BaGeOTeSe [P2$_{1}$2$_{1}$2$_{1}$] | HSE06+D3 | volume: 26.1 A^3/atom
Ni$_{2}$FeSi [P4/mmm] | DFT-r2SCAN | volume: 10.8 A^3/atom
ordered CrAs$_{0.5}$P$_{1.5}$ [Pm] | r2SCAN+rVV10 | volume: 15.6 A^3/atom
NaW$_{2}$O$_{6}$ [P4/mmm] | r2SCAN+U | volume: 12.6 A^3/atom